Computed values

With r²SCAN, we obtain for Ag2AlSnS4 (I-4, #82) a 4d-projected electron count per Ag site in the occupied bands of 9.8, an Ag 4d-band center vs. E_F (occupied states) of -3.92 eV, a 3p-projected electron count per Al site in the occupied bands of 1.6, a 5s-projected electron count per Sn site in the occupied bands of 1.6, a Sn 5s-band center vs. E_F (occupied states) of -6.85 eV and a 5p-projected electron count per Sn site in the occupied bands of 1.7.

With mBEEF, we obtain for the (11-20) surface of potassium hexafluoroiridate(V) (R-3m, #166) (15.2 Å film) (remark: doubtful: it includes the strain energy of another functional's geometry) a γ_surf of 0.2 J m⁻².

With HSE06, we obtain for CsBaSb (P4/nmm, #129) a computed E_g^dir of 1.68 eV, a computed E_gap with SO coupling of 1.55 eV and a computed spin-orbit-corrected direct band-gap energy of 1.55 eV.

Calculations on HgBe5I12 (C2, #5) with r²SCAN yield a heat of formation of -0.6 eV atom⁻¹.

Calculations on nickel selenite (Pnma, #62) with r2SCAN+U yield a CBM effective mass of 4.00 m_0.

Calculations on BeSnSb2 (I-42d, #122) with HSE06 with spin–orbit coupling yield an intrinsic S_aa(300 K) of -72 μV/K, an intrinsic S_aa(600 K) of -62 μV/K, an intrinsic S_aa(900 K) of -49 μV/K, a c-axis Seebeck coefficient α_c (undoped, T = 300 K) of 365 μV/K, a c-axis Seebeck coefficient α_c (undoped, T = 600 K) of 282 μV/K and a c-axis Seebeck coefficient α_c (undoped, T = 900 K) of 237 μV/K.

Calculations on Sr3Ir4Ga4 (I-43m, #217) with PBEsol with spin–orbit coupling yield a superconducting critical temperature T_c at μ* = 0.10 of 1.7 K and a superconducting critical temperature T_c at μ* = 0.16 of 0.55 K.

Calculations on Ba5GeSi2 (I4/mcm, #140) with r²SCAN yield an ω_p of 1.42 eV, a Fermi velocity v_F (rms) of 2.82 ×10⁵ m/s, a ρλ of 81.0 ×10⁻¹⁶ Ω m², a minimum plasma energy ħω_p of 0.78 eV, a largest principal plasma frequency of 1.64 eV and a resistivity–mean free path product along the best axis of 62.8 ×10⁻¹⁶ Ω m².

Calculations on ilmenite-type NaNbO3 (R-3) (ion: Na, by: vacancy, directions: 1) with a learned potential (on structures that it relaxed and DFT didn't) yield a ML-potential V_Na hopping barrier E_mig for the easiest percolating pathway of 0.44 eV.

Calculations on WPd6Pt (Amm2, #38) with r²SCAN yield an interband part of Im ε(ω) at a photon energy of 3 eV of 21 and an interband part of Im ε(ω) at a photon energy of 5 eV of 6.4.

Calculations on Ba3PbZrO7 (I4mm, #107) with HSE06 yield a volume of 16 Å³/atom.

Calculations on Mg2GaPN4 (Pmn21, #31) with r²SCAN yield a heat of formation of -1.0 eV atom⁻¹.

Calculations on AuBr(001) (P42/ncm) deposited on AlSb(110) (F-43m) with r2SCAN+rVV10 yield a W_sep of 0.48 J m⁻², a minimum interfacial distance of 2.45 Å and an interfacial dipole shift of -0.25 eV.

With r²SCAN, we obtain for BaLa2Mg9 (R-3m, #166) a 5p-projected electron count per Ba site in the occupied bands of 6.0, a Ba 5p-band center vs. E_F (occupied states) of -13.92 eV, a 5d-projected electron count per La site in the occupied bands of 2.8, a La 5d-band center vs. E_F (occupied states) of -1.07 eV, a 4f-projected electron count per La site in the occupied bands of 0.1 and a La 4f-band center vs. E_F (occupied states) of -0.60 eV.

Calculations on W2Se3S (P-6m2, #187) with r2SCAN+rVV10 and r2SCAN (remark: signs depend on the cell's orientation) yield a d22 coefficient of 0.0 pC/N.

Calculations on the V_Ba defect in Ba2Zr7O16 (R-3, #148) with HSE06 yield a (+/0) thermodynamic transition level above the valence band edge of 1.42 eV, a (+/0) thermodynamic transition level below the conduction band edge of 4.00 eV, a (0/2−) thermodynamic transition level above the valence band edge of 1.53 eV and a (0/2−) thermodynamic transition level below the conduction band edge of 3.90 eV.